Computed values

- Ho$_{5}$PdBi$_{2}$ [No. 62]: r²SCAN+rVV10 net moment without 4f moments 1.01 μB per formula unit, magnetisation without 4f moments 0.054 T, spin polarisation at Fermi level percent without 4f moments 6
- TbMn6Ge6 [P6/mmm]: r²SCAN net moment without 4f moments 0.00 μB per formula unit
- Pr$_{2}$Fe$_{2}$O$_{3}$S$_{2}$ [No. 139]: r²SCAN net moment without 4f moments 0.00 μB per formula unit
- Tm$_{2}$Co$_{3}$Si$_{5}$ [No. 15]: r²SCAN net moment without 4f moments 0.63 μB per formula unit, magnetisation without 4f moments 0.051 T, spin polarisation at Fermi level percent without 4f moments -2